Computed values

r²SCAN+rVV10 run on SnGe3Se3Te [Pm], -2.4% biaxial strain in the (001) plane, other dimensions held finished: strain-induced change in total energy = 8.704 meV atom⁻¹, direction-averaged in-plane stress σip (positive for tension) = -2.356 GPa